DFT results

r2SCAN+U predicts that MnSeO<sub>3</sub> in P2<sub>1</sub>/c has a C<sub>V</sub>,m at 50 K of 24.0 J/(mol K), a C<sub>V</sub>,m at 100 K of 51.0 J/(mol K), a C<sub>V</sub>,m at 200 K of 81.0 J/(mol K), a C<sub>V</sub>,m at 298 K of 97.0 J/(mol K), a C<sub>V</sub>,m at 600 K of 115.5 J/(mol K) and a C<sub>V</sub>,m at 1000 K of 121.0 J/(mol K).
r²SCAN gives BaAu<sub>2</sub>In<sub>2</sub> in C2/m an energy above the ground-state hull of 39 meV per atom, a cohesive energy E<sub>c</sub> of 3.36 eV atom⁻¹, an electronic density of states at the Fermi level N(E<sub>F</sub>) of 0.51 per eV per atom, a bare Sommerfeld coefficient of 6.00 mJ/(mol K²), a crystallographic density D<sub>x</sub> of 9.36 g/cm³ and a formation energy per atom including spin-orbit coupling of -0.624 eV atom⁻¹.
PBEsol+DMFT gives Ca<sub>2</sub>Ir<sub>3</sub>Rh in R-3m a Sommerfeld constant of 15.090 mJ/(mol K²).
PBEsol+DMFT predicts that RhMgIn<sub>3</sub> in Pm-3m has a Sommerfeld constant of 5.495 mJ/(mol K²).
PBEsol+DMFT predicts that BaIrRh<sub>2</sub>In<sub>4</sub> in R-3m (+4.5% biaxial strain in the (11-20) plane, other dimensions held) has a Sommerfeld constant of 12.304 mJ/(mol K²).
PBEsol+DMFT predicts that TiIrCoCu in F-43m (on the lattice of TiIrCoAl) has a Sommerfeld constant of 14.040 mJ/(mol K²).
r²SCAN gives Gd<sub>3</sub>Os<sub>4</sub>Ge<sub>13</sub> in Pm-3n an energy above the ground-state hull of 44 meV per atom, a cohesive energy E<sub>c</sub> of 5.06 eV atom⁻¹, an electronic density of states at the Fermi level N(E<sub>F</sub>) of 0.36 per eV per atom, a bare Sommerfeld coefficient of 16.8 mJ/(mol K²), a crystallographic density D<sub>x</sub> of 9.74 g/cm³ and a formation energy per atom including spin-orbit coupling of -0.309 eV atom⁻¹.
r2SCAN, harmonic predicts that stannite CuZn<sub>2</sub>InS<sub>4</sub> has a band-edge frequency ratio f<sub>upper</sub>/f<sub>lower</sub> of the first phononic bandgap calculated with r2SCAN (1 if no gap exists) of 1.44, a zero-point energy E<sub>ZP</sub> from r2SCAN phonons of 37.6 meV per atom and a r2SCAN phonon entropy S<sub>ph</sub>(298 K) of 248.8 J/(mol K).
r²SCAN gives Ca<sub>2</sub>Ir<sub>3</sub>Ge in R-3m an energy above the ground-state hull of 53 meV per atom, a cohesive energy E<sub>c</sub> of 5.50 eV atom⁻¹, an electronic density of states at the Fermi level N(E<sub>F</sub>) of 0.59 per eV per atom, a bare Sommerfeld coefficient of 8.34 mJ/(mol K²), a crystallographic density D<sub>x</sub> of 11.4 g/cm³ and a formation energy per atom including spin-orbit coupling of -0.589 eV atom⁻¹.
r²SCAN gives MoPt2Cu in Pmmm an energy above the ground-state hull of 66 meV per atom, a cohesive energy E<sub>c</sub> of 5.46 eV atom⁻¹, an electronic density of states at the Fermi level N(E<sub>F</sub>) of 0.55 per eV per atom, a bare Sommerfeld coefficient of 5.16 mJ/(mol K²), a crystallographic density D<sub>x</sub> of 15.86 g/cm³ and a formation energy per atom including spin-orbit coupling of -0.227 eV atom⁻¹.
r2SCAN+rVV10 predicts that amorphous Sb<sub>27</sub>Te<sub>35</sub>Se<sub>38</sub> (at.%) (remark: a learned potential made the glass) has a vibrational entropy at 300 K of 5.77 k_B per atom and an energy of zero-point motion of 19.2 meV per atom.
r2SCAN+rVV10 predicts that amorphous (SiO<sub>2</sub>)<sub>0.701</sub>(B<sub>2</sub>O<sub>3</sub>)<sub>0.26</sub>(Li<sub>2</sub>O)<sub>0.039</sub> (remark: a learned potential made the glass) has a vibrational entropy at 300 K of 1.66 k_B per atom and an energy of zero-point motion of 114 meV per atom.
r2SCAN+rVV10 predicts that RbTl2UTe4 in P2/m has an energy above the ground-state hull of 81 meV per atom, a cohesive energy E<sub>c</sub> of 3.41 eV atom⁻¹, an electronic density of states at the Fermi level N(E<sub>F</sub>) of 0.49 per eV per atom, a bare Sommerfeld coefficient of 9.20 mJ/(mol K²), a crystallographic density D<sub>x</sub> of 6.95 g/cm³ and a formation energy per atom including spin-orbit coupling of -0.692 eV atom⁻¹.
r²SCAN gives Sc6Mg3O in R-3m an energy above the ground-state hull of 82 meV per atom, a cohesive energy E<sub>c</sub> of 3.81 eV atom⁻¹, an electronic density of states at the Fermi level N(E<sub>F</sub>) of 0.85 per eV per atom, a bare Sommerfeld coefficient of 20.1 mJ/(mol K²) and a crystallographic density D<sub>x</sub> of 2.79 g/cm³.
r2SCAN+rVV10 predicts that amorphous Ge<sub>10</sub>P<sub>5</sub>Te<sub>7</sub>Se<sub>78</sub> (at.%) (remark: a learned potential made the glass) has a vibrational entropy at 300 K of 5.11 k_B per atom and an energy of zero-point motion of 26.7 meV per atom.
r2SCAN+U predicts that Ra<sub>2</sub>FeThO<sub>6</sub> in Fm-3m has an energy above the ground-state hull of 60 meV per atom, an electronic density of states at the Fermi level N(E<sub>F</sub>) of 0.16 per eV per atom, a bare Sommerfeld coefficient of 3.8 mJ/(mol K²), a crystallographic density D<sub>x</sub> of 8.87 g/cm³ and a formation energy per atom including spin-orbit coupling of -2.853 eV atom⁻¹.
r2SCAN+U gives Na<sub>2</sub>FePdO<sub>4</sub> in P2/m an energy above the ground-state hull of 66 meV per atom, an electronic density of states at the Fermi level N(E<sub>F</sub>) of 0.04 per eV per atom, a bare Sommerfeld coefficient of 0.72 mJ/(mol K²) and a crystallographic density D<sub>x</sub> of 5.15 g/cm³.
r²SCAN predicts that AlSnO(BO<sub>3</sub>) in Pnma has a vibrational contribution to the entropy at 50 K of 6.3 J/(mol K), a vibrational contribution to the entropy at 100 K of 23.1 J/(mol K), a vibrational contribution to the entropy at 200 K of 64.4 J/(mol K), a vibrational contribution to the entropy at 298 K of 103.6 J/(mol K), a vibrational contribution to the entropy at 600 K of 196.0 J/(mol K) and a vibrational contribution to the entropy at 1000 K of 276.5 J/(mol K).
PBEsol+DMFT gives Sc<sub>3</sub>CoAl<sub>3</sub>Si<sub>2</sub> in P-62m a Sommerfeld constant of 7.272 mJ/(mol K²).
PBEsol+DMFT gives HfVSi2C4 in P3m1 a Sommerfeld constant of 4.968 mJ/(mol K²).
PET-MAD, harmonic, at constant volume, on a structure that the potential relaxed and DFT didn't predicts that Ba<sub>2</sub>TiSiP<sub>4</sub> in Fddd has a MLIP harmonic C<sub>V</sub>(298 K) of 178.4 J/(mol K).
r²SCAN predicts that TiZn<sub>2</sub> in Fd-3m has an energy above the ground-state hull of 0.0 meV per atom, a cohesive energy E<sub>c</sub> of 2.83 eV atom⁻¹, an electronic density of states at the Fermi level N(E<sub>F</sub>) of 0.41 per eV per atom, a bare Sommerfeld coefficient of 2.91 mJ/(mol K²) and a crystallographic density D<sub>x</sub> of 6.69 g/cm³.
r²SCAN gives TiVC in I-42d an energy above the ground-state hull of 69 meV per atom, a cohesive energy E<sub>c</sub> of 6.28 eV atom⁻¹, an electronic density of states at the Fermi level N(E<sub>F</sub>) of 0.44 per eV per atom, a bare Sommerfeld coefficient of 3.15 mJ/(mol K²) and a crystallographic density D<sub>x</sub> of 5.11 g/cm³.
r²SCAN gives ZrCu<sub>6</sub>Si<sub>2</sub> in P4/mmm an energy above the ground-state hull of 44 meV per atom, a cohesive energy E<sub>c</sub> of 4.52 eV atom⁻¹, an electronic density of states at the Fermi level N(E<sub>F</sub>) of 0.35 per eV per atom, a bare Sommerfeld coefficient of 7.38 mJ/(mol K²) and a crystallographic density D<sub>x</sub> of 7.48 g/cm³.